r²SCAN run on KInO2 (space group P63/mmc) finished: mean atomic volume = 14.5 A^3/atom
r²SCAN run on Pb2B2O5 (space group P1, #1) (remark: signs depend on the cell's orientation) finished: piezoelectric charge coefficient d31 = -0.9 pC/N, piezoelectric charge coefficient d32 = -3.2 pC/N, piezoelectric charge coefficient d33 = 0.5 pC/N, piezoelectric charge coefficient d34 = 7.2 pC/N, piezoelectric charge coefficient d35 = -0.8 pC/N, piezoelectric charge coefficient d36 = -4.6 pC/N
r²SCAN run on WTaFeMnSr2Ba2O12 (space group R3, #146), (01-12) surface (remark: may be polar) finished: specific surface energy = 1.09 J/m²
r2SCAN with HSE06 band edges run on calcium copper zinc phosphide (Ca2CuZn2P3) (space group P6_3/mmc, #194), Li_Zn center, at the chemical potential limit most favorable to the defect (remark: Its formation energy is below zero at every Fermi level, so either the crystal takes up this defect in bulk, or a competing phase that would limit it isn't listed) finished: defect formation energy ΔHD,q (q = 0, EF = EV) = -0.36 eV, defect formation energy ΔHD,q (q = -1, EF = EV) = -0.35 eV
r²SCAN run on La2IrAgZn4 intermetallic (space group Amm2, #38) finished: D(EF) with spin-orbit interaction = 0.50 per eV per atom
HSE06 + spin-orbit coupling run on strontium calcium sulfide (SrCaS2) (space group R-3m, #166), n-type carriers finished: thermopower at 900 K for a doping level of 1e+18 cm⁻³ = -637 μV/K, thermopower at 900 K for a doping level of 1e+19 cm⁻³ = -439 μV/K, thermopower at 900 K for a doping level of 1e+20 cm⁻³ = -246 μV/K, thermopower at 900 K for a doping level of 1e+21 cm⁻³ = -89 μV/K
r2SCAN+rVV10 with HSE06 band edges run on corundum-type Al2O3 (0001) covered by Mo (110) finished: n-type Schottky barrier height = 4.59 eV
r2SCAN+rVV10 run on amorphous GeSiAsTe (atomic ratio Ge:Si:As:Te = 19:20:15:46) (remark: a learned potential made the glass) finished: mass density ρm = 4.816 g/cm3, Young's modulus = 27.305 GPa, mean coordination = 2.926, average bond length = 2.564 Å, energy of formation from the elements = 0.056 eV per atom